First-principles data

P-6m2 MoP(10-10) on Aea2 Si2CN4(100) was studied in r2SCAN+rVV10 with HSE06 band edges (remark: this method failed a lab check: a barrier's change between two metals on one substrate), where its φBn equals 3.26 eV and its φBp equals 2.51 eV.
Within r2SCAN with hybrid band edges, amorphous Y2O3 on monolayer MoTe2 (remark: a learned potential made the glass; this method failed its lab check) is found to have a conduction band offset (barrier for electrons) of 2.704 eV and a valence band offset (barrier for holes) of 1.387 eV.
Within r2SCAN+rVV10 with HSE06 band edges, Pnma NiSi(001) on P2/c InNbO4(010) (remark: this method failed a lab check: a barrier's change between two metals on one substrate) is found to have a φBn of 0.35 eV and a φBp of 4.52 eV.
Within r2SCAN+rVV10 with HSE06 band edges, BaMg2As2(0001) [P-3m1] covered by LiPb(11-20) [R-3m] (remark: this method failed a lab check: a barrier's change between two metals on one substrate) is found to have a φBn of 0.76 eV and a φBp of 0.81 eV.